DFT results

DFT (r2SCAN) predicts that Al$_4$Ni$_{15}$Si (P4/mmm) has a cell volume of 217.0 Å³ and a number of atoms in the cell of 20.

rVV10 predicts that H$_2$AlCoO$_4$ (Cm) has a cell volume of 132.3 Å³ and a number of formula units Z of 2.

PET-MAD-S 1.6 (machine-learned potential) gives WSe$_3$ (P4/ncc) a cell volume of 454.3 Å³, a number of formula units Z of 4 and a volume per atom of 28.39 Å³.

rev-vdW-DF2 predicts that LiCoPO4 (I-4) has a cell volume of 166.7 Å³ and a number of atoms in the cell of 14.

r²SCAN+rVV10 gives PbZrO4 (P2/c) a cell volume of 156.0 Å³ and a number of formula units Z of 2.

DFT (PBEsol) predicts that InAl$_3$P$_3$As (Pmm2) has a cell volume of 177.3 Å³ and a number of atoms in the cell of 8.

DFT (r2SCAN) predicts that PdFe (Cmmm) has a cell volume (Z = 10) of 274.8 Å³.

DFT (r2SCAN) gives Ba2OTe (P4/nmm) a cell volume (8 atoms) of 258.8 Å³ and a volume per atom of 32.35 Å³.

DFT (r2SCAN) gives InAuY$_2$ (Fm$\bar{3}$m) a cell volume of 399.8 Å³, a number of atoms in the cell of 16 and a volume per atom of 24.99 Å³.

DFT (PBEsol) gives ZrHfBa$_2$O$_6$ (Fm$\bar{3}$m) a cell volume (40 atoms) of 577.7 Å³ and a volume per atom of 14.44 Å³.

DFT (r2SCAN) gives InB$_4$Sb$_5$ (Cm) a cell volume (20 atoms) of 417.9 Å³ and a volume per atom of 20.89 Å³.

DFT (PBE) predicts that FeSi-type RuSi (P2$_1$3) has a cell volume of 106.2 Å³ and a number of formula units Z of 4.

DFT (r2SCAN) predicts that cubic perovskite KPbBr3 (Pm-3m) has a cell volume of 205.8 Å³ and a number of atoms in the cell of 5.

hybrid DFT (HSE06) gives HgCu$_2$SiSSe$_3$ (Cm) a cell volume of 350.6 Å³, a number of atoms in the cell of 16 and a volume per atom of 21.91 Å³.

DFT (PBEsol) predicts that ZnSc$_2$Mg (Cmmm) has a cell volume of 163.4 Å³ and a number of formula units Z of 2.

r²SCAN+rVV10 gives Cs2NpCl4F2 (C2/m) a cell volume (18 atoms) of 542.7 Å³ and a volume per atom of 30.15 Å³.